Computed values

r2SCAN with HSE06 band edges run on B6 Ca1 Hf1 O18 Sr6 (R-3), Si incorporated on the B sublattice, in the growth that favours it most finished: ΔH_f (E_F = E_VBM + E_g/2) = 0.54 eV
r2SCAN run on Mn3 Sc2 Si5 (Ibam) finished: ΔE_f = -0.51 eV/atom